DFT results

LaAl5 (P6/mmm) was studied in r2SCAN meta-GGA, where its real part of the dielectric function at 633 nm equals -14 and its imaginary dielectric function ε2(633 nm) equals 26.

N-type conduction in Rb₃Co(CN)₆ (rubidium hexacyanocobaltate(III)) (P2₁/c, No. 14) was studied in HSE06 with spin–orbit coupling (remark: The electrons are so heavy that they may hop rather than move in bands, which the calculation assumes), where its S (600 K, doping 1e+18 cm⁻³) equals -800 uV/K, its S (600 K, doping 1e+19 cm⁻³) equals -602 uV/K, its S (600 K, doping 1e+20 cm⁻³) equals -403 uV/K and its S (600 K, doping 1e+21 cm⁻³) equals -202 uV/K.

In (indium) (Fddd, No. 70) was studied in r2SCAN meta-GGA, where its ρλ along the worst axis equals 8.35 ×10⁻¹⁶ Ω m².

The (001) surface of CaLa5Te6 (C2/m) (ending in half a plane of CaLa2 over 3 Te) was studied in r²SCAN+rVV10, where its work function Φ equals 2.47 eV.

U₃Ni₅Al₁₉ (Cmcm, No. 63) was studied in r2SCAN meta-GGA, where its 6d-projected electron count per U site in the occupied bands equals 3.2, its mean energy of the filled uranium 6d states measured from the Fermi level equals -2.74 eV, its 5f-projected electron count per U site in the occupied bands equals 2.9, its mean energy of the filled uranium 5f states measured from the Fermi level equals -0.49 eV, its 3d-projected electron count per Ni site in the occupied bands equals 8.9 and its mean energy of the filled nickel 3d states measured from the Fermi level equals -2.69 eV.

Pb₂HgSn₃Se₆ (C2/m, No. 12) was studied in r2SCAN meta-GGA, where its E_f equals -0.45 eV/atom.

Within r2SCAN meta-GGA, CrB₄ (chromium tetraboride) (Immm, No. 71) is found to have a distance between nearest boron atoms of 1.72 Å and a NN Cr–B separation of 2.09 Å.

ordered Ga₀.₅Al₀.₅ (Cmcm, No. 63) was studied in r2SCAN meta-GGA, where its mean atomic volume equals 16.7 Å3/atom.

Y₃Sc₂S₇ (Cm, No. 8) was studied in r2SCAN meta-GGA, where its reflectivity for light of wavelength 450 nm equals 23 %, its reflectivity for light of wavelength 550 nm equals 18 %, its reflectivity for light of wavelength 633 nm equals 15 % and its reflectivity for light of wavelength 650 nm equals 14 %.

Within r2SCAN meta-GGA, W₅Sb₄ (I4/m, No. 87) is found to have an unscreened Drude ħω_p of 3.09 eV, a smallest principal value of unscreened ħω_p of 2.69 eV, a lowest plasmon frequency of 20.49 eV, a solar-weighted absorptance of an optically thick sample of 49 %, a visible light transmittance of a 10 nm film of 30 % and a hyperbolic window width of 0.00 eV.

Within r²SCAN+U+rVV10, Rb₃K₃MnBr₈ (R-3m, No. 166) is found to have a magnetic polarization J of 0.10 T.

V₁₂IrSi₃ (Pmmm, No. 47) was studied in r2SCAN meta-GGA, where its reflectivity for light of wavelength 450 nm equals 60 %, its reflectivity for light of wavelength 550 nm equals 62 %, its reflectivity for light of wavelength 633 nm equals 64 % and its reflectivity for light of wavelength 650 nm equals 64 %.

CaB₄O₆F₂ (P-1, No. 2) (at 300 K) was studied in r2SCAN meta-GGA, where its frequency below which phonons contribute 90% of κL in 100 nm grains equals 600 1/cm.

CoNiCu3 (Fmm2) (I4mm order) was studied in DFT (PBEsol), where its net spin moment equals 0.41 μB/atom.

Within r²SCAN with HSE06 band edges, a Sm atom occupying an Ag lattice site in AgI₃O₈ (Pnc2, No. 30) (site 2b at 0.5 0 0.03) (remark: further charges may be stable) is found to have a zero-phonon line (ZPL) for electron capture at q = +1 of 2.00 eV, a Franck–Condon relaxation energy on electron trapping by the +1 charge state of 1.05 eV, a mean phonon energy ħω for electron capture at q = +1 of 44 meV, a Huang–Rhys factor (lower bound) for electron capture in the +1 charge state of 24.0, a classical energy barrier to non-radiative electron capture by the defect in charge state +1 of 0.22 eV and a peak emission energy Eem for electron capture at charge +1 (if radiative) of 0.95 eV.

Within r2SCAN meta-GGA, Fe₃PtO (Pm-3m, No. 221) is found to have an E_f of -0.41 eV/atom.